## rhombohedral Rh3In2Se2 (No. 166)
r2SCAN results
R at λ = 450 nm: 40 %
R at λ = 550 nm: 46 %
R at λ = 633 nm: 48 %
R at λ = 650 nm: 50 %

## hexagonal barium monoxide (No. 186)
LDA results
volume: 22.7 Å³/atom

## monoclinic Zn2Sn3O8 (No. 12)
r2SCAN results
rate of change of the top mode's frequency with pressure: 5.4 cm-1/GPa
mode Grüneisen parameter γ(ω_max): 1.06
smallest Gruneisen parameter of phonon modes at 50 cm-1 and above: -1.7
modulus of volume elasticity: 127 GPa

## gamma-SnF2 (P41212), electrons
HSE06+SOC results
thermoelectric power (TEP) at 600 K with doping of 1e+18 per cubic centimetre: -640 μV K⁻¹
thermoelectric power (TEP) at 600 K with doping of 1e+19 per cubic centimetre: -442 μV K⁻¹
thermoelectric power (TEP) at 600 K with doping of 1e+20 per cubic centimetre: -252 μV K⁻¹
thermoelectric power (TEP) at 600 K with doping of 1e+21 per cubic centimetre: -108 μV K⁻¹

## Sc4Ga2S (C2/m)
r2SCAN results
imaginary part of the interband dielectric function at 0.5 eV: 52
imaginary part of the interband dielectric function at 0.75 eV: 31
imaginary part of the interband dielectric function at 1 eV: 29
imaginary part of the interband dielectric function at 1.25 eV: 26
imaginary part of the interband dielectric function at 1.5 eV: 17
imaginary part of the interband dielectric function at 2 eV: 16

## cubic CaLaZn2 (No. 225)
r2SCAN results
average QTAIM atomic volume of Ca: 15.1 Å³
average QTAIM atomic volume of La: 26.2 Å³
average QTAIM atomic volume of Zn: 30.2 Å³

## monoclinic CaLa2PtO6 (No. 14)
r2SCAN results
cohesive energy including spin-orbit coupling: 5.99 eV atom⁻¹

## monoclinic Zr2Mo (No. 12)
r2SCAN results
volume: 20.5 Å³/atom

## rhombohedral Ba4As2Cl (No. 166)
r2SCAN+rVV10 results
cohesive energy E_c: 3.95 eV atom⁻¹
crystallographic density D_x: 4.04 g/cc

## monoclinic Sr2BiSbO6 (No. 12)
r2SCAN results
B/G: 2.82
P-wave velocity V_P: 5.42 km s⁻¹
shear sound velocity: 2.66 km s⁻¹
Debye sound velocity v_D: 2.99 km s⁻¹
Debye temperature (Θ_D): 362 K
minimum lattice thermal conductivity κ_min: 0.99 W/(m·K)

## monoclinic KNaV2O6 (No. 15)
r2SCAN results
nearest-neighbour V–O distance: 1.64 Å
nearest-neighbour Na–O distance: 2.37 Å
nearest-neighbour K–O distance: 2.69 Å

## cubic magnesia (No. 225), interstitial Cr (Cr_i)
r2SCAN with HSE06 band edges results
E_ZPL (electron capture, initial charge +3): 3.47 eV
E_rel (e⁻ capture at q = +3): 1.83 eV
PL band maximum ħω_max for radiative capture of a CBM electron in charge state +3: 1.64 eV
emission linewidth at room temperature for electron capture by the +3 charge state: 0.90 eV